Formula & Space group & Theory & Result \\
\hline
CLiNO & Cm & PBE & volume of the conventional unit cell 103.2 Å³; number of formula units Z 2 \\
ZnIn2SnSb4 & I-42m & HSE06+D3 & volume of the unit cell 507.8 Å³; number of atoms in the cell 16 \\
TlIF6 & R-3 & r2SCAN+rVV10 & conventional cell volume (hexagonal axes, Z = 3) 444.5 Å³ \\
NbPd$_8$Ti$_2$ & C2/m & r²SCAN & unit-cell volume (22 atoms) 333.7 Å³; volume per atom 15.17 Å³ \\
BaHg$_2$ & Imma & r2SCAN+SOC & cell volume 372.9 Å³; number of atoms in the cell 12 \\
B$_4$N$_3$P & P$\bar{4}$3m & MACE-MPA-0+D3(BJ) (machine-learned potential) & conventional cell volume 59.60 Å³; number of formula units Z 1 \\
PbSc2B2O7 & R32 & PET-OMAD-S (machine-learned potential) & unit cell volume (hexagonal axes) 597.3 Å³; number of formula units Z 3 \\
InPd$_8$ & I4/mmm & PBEsol & volume of the conventional unit cell 270.3 Å³; number of formula units Z 2; volume per atom 15.02 Å³ \\
Co$_3$MoRu$_3$Ta & P$\bar{4}$m2 & PBEsol & volume of the conventional unit cell (8 atoms) 102.3 Å³ \\
Bi$_2$SbTe$_6$Y & P2$_1$/m & r2SCAN+rVV10 & unit cell volume 694.0 Å³; number of formula units Z 2 \\
CGaW$_2$ & P6$_3$/mmc & revTPSS & unit-cell volume (Z = 2) 103.7 Å³ \\
Au$_2$Co$_2$HfTi$_3$ & Cm & PBEsol & unit cell volume 493.4 Å³; number of formula units Z 4 \\
Li2AgAuSb4 & P1 & PET-MAD-S 1.6 (machine-learned potential) & unit cell volume 200.8 Å³; number of atoms in the cell 8 \\
GeHfO$_8$Ti$_2$ & Pmmm & r2SCAN+rVV10 & unit cell volume (Z = 1) 128.0 Å³ \\
ClFPb & Pnma & HSE06 & volume of the conventional unit cell 259.0 Å³; number of atoms in the cell 12 \\
AlRb$_6$Sb$_3$ & P2$_1$/m & r²SCAN & unit cell volume 819.6 Å³; number of atoms in the cell 20; volume per atom 40.98 Å³ \\
PdPtIn2 & Fm-3m & BEEF-vdW & unit-cell volume (16 atoms) 296.8 Å³ \\
C$_4$Cu$_2$KNa & P4/mmm & PBEsol & unit cell volume 317.8 Å³; number of formula units Z 2 \\
MoNb$_6$W$_3$ & Amm2 & r²SCAN & unit cell volume (20 atoms) 340.4 Å³; volume per atom 17.02 Å³ \\
AuF$_6$Rb & R$\bar{3}$ & PBEsol & volume of the conventional unit cell (hexagonal axes, Z = 3) 395.6 Å³ \\
Ba$_3$O$_9$Sc$_4$ & R$\bar{3}$m & TM & cell volume V (hexagonal axes) 696.0 Å³; number of formula units Z 3 \\
BaNb$_7$O$_9$ & P4/mmm & r²SCAN & unit cell volume (Z = 1) 219.6 Å³ \\
IrTe$_2$Tl & P$\bar{3}$m1 & SevenNet-0 (machine-learned potential) & unit cell volume 113.9 Å³; number of atoms in the cell 4 \\
O$_5$SnW & I4mm & PBE & unit cell volume (14 atoms) 267.7 Å³ \\